Simulation summary

| crystal | space group | system | method | result |
|---|---|---|---|---|
| BaP2Rh2 (101) surface | I4/mmm | top layer P, then Rh | r2SCAN meta-GGA | surface energy γ 0.91 J/m² |
| GePtSb | P21/c | - | r2SCAN meta-GGA | single-crystal elastic constant C44 61.1 GPa; single-crystal elastic constant C55 63.3 GPa; single-crystal elastic constant C66 85.4 GPa; single-crystal elastic constant C15 11.7 GPa; single-crystal elastic constant C25 -16.4 GPa; single-crystal elastic constant C35 -28.1 GPa |
| ilmenite-type magnesium metatitanate | - | small electron polaron | r2SCAN meta-GGA | E_trap 0.71 eV; energy level below the conduction band minimum 1.69 eV; lattice distortion energy 0.98 eV; hopping energy barrier E_hop 0.08 eV |
| F6Li2NaZn | I4/m | - | HSE06 hybrid DFT | average volume per atom 12.3 A^3/atom |